Computed values

Sc2CoVO6 in R3 / r²SCAN+rVV10 / unit cell volume (hexagonal axes, 30 atoms) 319.4 Å³
Pb<sub>4</sub>TeSe<sub>3</sub> in #221 / DFT-PBEsol / unit cell volume 237.4 Å³ / number of formula units Z 1 / volume per atom 29.67 Å³
Zr<sub>2</sub>S<sub>3</sub>OI<sub>4</sub> in #1 / SevenNet-l3i5+D3(BJ) (machine-learned potential) / unit cell volume (10 atoms) 286.5 Å³ / volume per atom 28.65 Å³
tetragonal BeCdSn₂P₄ in I4̄ / DFT-r2SCAN / unit cell volume (Z = 2) 360.8 Å³